DFT results

At the r2SCAN meta-GGA level, Ca2AgZn3 (Cm) shows an interband ε2 (0.5 eV) of 72, an interband ε2 (0.75 eV) of 55, an interband ε2 (1 eV) of 37, an interband ε2 (1.25 eV) of 28, an interband ε2 (1.5 eV) of 24 and an interband ε2 (2 eV) of 16.
At the HSE06 hybrid DFT level, Cs2PaB2O6 (R-3m) shows a calculated band gap of 2.91 eV.
According to r2SCAN+rVV10, SrLiCsCl4 (P21/m) has a quadrupole coupling size (Li) of 0.035 MHz, a highest NQR line (Li) of 0.017 MHz, a field gradient Vzz (Sr) of 4.29 ×10²¹ V/m², a field gradient's asymmetry (Sr) of 0.84, a quadrupole coupling size (Sr) of 31.6 MHz and a highest NQR line (Sr) of 4.95 MHz.
According to a learned potential, on a structure that the potential relaxed and DFT didn't, BaB2C4 (Amm2) has a volume by a learned potential, on a structure that it relaxed and DFT didn't of 13.25 Å³ per atom, a formation energy by a learned potential, on a structure that it relaxed and DFT didn't of -0.293 eV per atom and an energy above rivals by a learned potential, on a structure that it relaxed and DFT didn't of 16 meV per atom.
At the GGA-PBEsol level, Ti2Sc2O7 (C2/m) shows a bulk modulus of 142 GPa.
According to r2SCAN meta-GGA, the Mössbauer hyperfine parameters of 119Sn in Sn4Pd6La (P-6m2) has a mean isomer shift against CaSnO3 or SnO2 of 1.73 mm/s.
At the r2SCAN meta-GGA level, a small electron polaron in AlInCu2S4 (I-42m) (remark: no self-trapped carrier was found) shows a trapping energy of 0.00 eV.
At the r2SCAN+rVV10 shifted to the HSE06 gap level, KBaI2Br (Cmcm) shows an onset of direct absorption at 1 per μm of 5.01 eV, a calculated onset above band gap of 0.54 eV, an onset of direct absorption at 10 per μm of 5.28 eV, a direct absorption at 589 nm of 0.00 per μm and an efficiency of an ideal solar cell 0.5 μm thick by direct absorption of 0.0 %.
At the r2SCAN meta-GGA level, SnTl2Ce (P4/mmm) shows a reflectance (450 nm) of 61 %, a reflectance (550 nm) of 67 %, a reflectance (633 nm) of 70 % and a reflectance (650 nm) of 70 %.
At the SCAN level, Al4HgAs4Se (R3m) shows a hole mass (harmonic mean over directions) of 0.322 m_e.
At the r2SCAN meta-GGA level, Zr6InSi (P-6m2) shows a volume of 21.2 Å³/atom.
At the r2SCAN+rVV10 with HSE06 band edges level, F-43m BeS(110) on Fd-3m ZnAl2S4(110) shows a valence offset (film less substrate) of 0.375 eV and a conduction offset (film less substrate) of 1.04 eV.
At the r2SCAN+U+rVV10 level, RbMnNpBr6 (P-31c) shows a site moments (Br) of 0.00 μB.
At the revPBE level, SnNiHf half-Heusler shows a bulk modulus of 121 GPa.
According to r2SCAN+U, CrV2P3O12 (C2/c) has an elastic constant (C46) of 5.8 GPa.
At the HSE06 hybrid DFT level, ZnHgCdMgSe4 (Pm) shows a density of 5.547 g/cm³, a mean distance to the nearest neighbour of 2.546 Å, a lattice constant a of 5.984 Å, a lattice constant b of 4.238 Å, a lattice constant c of 8.484 Å and a β of the conventional cell of 90.01 °.
At the r2SCAN shifted to the HSE06 gap level, NpAgCa2O6 (C2/m) shows a refractive index at 589 nm (at 9° from c) of 2.81, a refractive index at 589 nm (nearly perpendicular to the ac plane) of 2.33 and a refractive index at 589 nm (perpendicular to the bc plane) of 2.11.
At the HISS level, AgC2N2H4S (P-1) shows a calculated widest gap near the Fermi level of 4.734 eV and a calculated gap between filled and empty levels of 4.734 eV.
At the r2SCAN meta-GGA level, SnAgSb (F-43m) shows a calculated band gap of 0.00 eV.
At the r2SCAN meta-GGA level, RhPtO4 (P2/m) shows a states at the Fermi level per eV per atom of its element (Pt 5d) of 0.31, a states at the Fermi level per eV per atom of its element (Rh 4d) of 0.80 and a states at the Fermi level per eV per atom of its element (O 2p) of 0.26.
According to strained cells' levels (r2SCAN, without spin-orbit coupling), SnCuY3Se7 (P63) has an electrons' deformation potential of 2.2 eV.
According to r2SCAN+U, Cr2Mn3Ca2Ba7O20 (C2/m) has a mean electron effective mass of 12.00 m_e.
At the r2SCAN+U level, the (01-1) surface of CoMnV4O12 (P1) (ending in 2 O over MnV2O2 and, on the other side, ending in 2 O over CoV2) shows a mean surface energy of 0.51 J/m², a filled surface states above valence top of 0.12 eV and a mean tensile surface stress averaged over directions of -0.8 N/m.
According to r2SCAN meta-GGA, InAgGeS3 (Cmcm) has an electron density of states mass of 1.0 m_e, an effective density of conduction states at 300 K of 2.7e+19 per cm³, a distance to the next conduction band of 0.11 eV, a hole mass of 0.61 m_e, a hole density of states mass of 1.3 m_e and an effective density of valence states at 300 K of 3.6e+19 per cm³.